Task: estimate the PET-MAD-S 1.6 (machine-learned potential) result for IrV₃Ti₂ [R3̄m, rhombohedral].
Answer: unit cell volume (hexagonal axes) 271.2 Å³ and number of atoms in the cell 18

Task: estimate the MACE-MPA-0 (machine-learned potential) result for CdSnO2 [I-42d].
Answer: unit cell volume 282.8 Å³ and number of atoms in the cell 16

Q: What does r2SCAN+rVV10 give for ScSbS₃ [R3̄m, rhombohedral]?
A: The unit cell volume (hexagonal axes, Z = 6) is 688.8 Å³.

Q: What does r2SCAN+rVV10 give for In₂LiS₃I [Cm, monoclinic]?
A: The unit cell volume is 375.1 Å³ and the number of atoms in the cell is 14.

Q: What does DFT (r2SCAN) give for BiCa₃O₆ [R3̄, rhombohedral]?
A: The unit cell volume (hexagonal axes, 60 atoms) is 909.6 Å³.

Task: estimate the DFT (r2SCAN) result for Cu₃TaTi₂ [P2/m, monoclinic].
Answer: unit cell volume (6 atoms) 85.83 Å³

Task: estimate the PBE0 result for chalcopyrite lithium gallium telluride [I4̄2d, tetragonal].
Answer: unit cell volume (16 atoms) 478.6 Å³ and volume per atom 29.91 Å³

Q: What does PET-OMAD-S (machine-learned potential) give for Mo₃WN₄ [P3̄m1, trigonal]?
A: The unit cell volume is 78.92 Å³ and the number of formula units Z is 1.

Task: estimate the r2SCAN+U result for cuprous ferrite [I2₁3, cubic].
Answer: unit cell volume (Z = 12) 803.5 Å³

Q: What does vdW-DF-cx give for WNb₃Se₈ [P6₃/mmc, hexagonal]?
A: The unit cell volume is 496.1 Å³ and the number of formula units Z is 2.

Q: What does DFT (r2SCAN) give for Ni₃Sc₂Y [P4/mmm, tetragonal]?
A: The unit cell volume is 100.2 Å³ and the number of atoms in the cell is 6.

Task: estimate the MACE-MPA-0 (machine-learned potential) result for cubic indium phosphide [F4̄3m, cubic].
Answer: unit cell volume (Z = 4) 213.8 Å³